Calculated properties

- TiIr2Be (Fm-3m): r2SCAN interband ε2 (0.5 eV) 12, interband ε2 (0.75 eV) 12, interband ε2 (1 eV) 15, interband ε2 (1.25 eV) 23, interband ε2 (1.5 eV) 33, interband ε2 (2 eV) 35
- cubic Cu(111)/orthorhombic Ag5SbS4(010): r2SCAN+rVV10 with HSE06 band edges (remark: this method failed a lab check: a barrier's change between two metals on one substrate) electron barrier 0.938 eV, hole barrier 0.542 eV
- SrCdSbH (P3m1): r2SCAN electron mass (in the ab plane) 0.22 m_e, electron mass (along c) 0.53 m_e
- HfTi3O8 (P-1): Boltzmann equation in r2SCAN share of the lattice thermal conductivity that is tunnelling between modes at 300 K by the Boltzmann equation in r2SCAN 23.00 %, ratio of the best direction's lattice thermal conductivity to the worst's at 300 K by the Boltzmann equation in r2SCAN 1.22, lattice thermal conductivity in its worst direction at 300 K by the Boltzmann equation in r2SCAN 3.38 W/(m K), mean width of the phonons, as a share of their frequency, at 300 K by the Boltzmann equation in r2SCAN 3.10 %, mean lattice thermal conductivity in r2SCAN at 300 K 3.84 W/(m K)
- InSbS3 (P21/m): r2SCAN+rVV10 net moment 0.00 μB/atom
- R-3m BaNiF6(11-20) on R-3m CuInO2(01-12): r2SCAN+rVV10 with HSE06 band edges valence offset (film less substrate) -2.61 eV, conduction offset (film less substrate) -0.31 eV
- cubic TmTl(100)/cubic Co(100): r2SCAN+rVV10 work of separation 3.41 J/m², shortest distance across 2.41 Å, contact potential -1.04 eV
- TeF4 (P212121): r2SCAN+rVV10 bulk over shear modulus 1.58, longitudinal sound speed 2.80 km/s, transverse sound speed 1.64 km/s, mean sound speed 1.81 km/s, Debye temperature 223 K, minimum lattice thermal conductivity 0.58 W/(m K)
- Sc2SbBi (P63/mmc): HSE06 energy of formation -1.02 eV/atom
- CoS2 (Pnnm): r2SCAN unscreened plasma energy of free electrons 3.28 eV, least unscreened plasma energy over polarisations 3.03 eV, lowest plasmon 21.94 eV, sunlight absorbed by an opaque piece 61 %, daylight through a 10 nm film 38 %, width of hyperbolic range 0.00 eV
- Hf4Si2CN (P-3m1): HSE06 (remark: without LO-TO splitting) top optical phonon 607 cm-1
- Cs3Ce2AcTe6 (C2/m): r2SCAN+rVV10 energy above hull 2 meV/atom, cohesive energy 4.20 eV/atom, density 5.35 g/cm³, formation energy with spin-orbit coupling -1.703 eV/atom